Simulation summary

We ran r²SCAN + SOC on 18R-zinc monosulfide and found that its valence-band spin splitting is 0.00 meV and its magnitude of the conduction-band spin splitting is 0.00 meV. We ran r²SCAN+U on triclinic WCrCa₂O₆ [P1̄] and found that its pressure derivative of the band gap is 0.9 meV/GPa, its calculated volumetric deformation potential of the energy gap is -0.16 eV, its calculated change in the smallest direct energy gap per unit volumetric strain is -0.28 eV, its fractional change in magnetic moment per fractional change in volume is 0.34 and its modulus of hydrostatic compression is 182 GPa. We ran r2SCAN on orthorhombic Y₂Se₂S [Cmcm] and found that its average ħω_LO is 30 meV. We ran r2SCAN on CsKNa2C4 [Pmm2] and found that its mean clamped-ion dielectric constant is 2.751 and its long-wavelength index of refraction (isotropic average) is 1.659.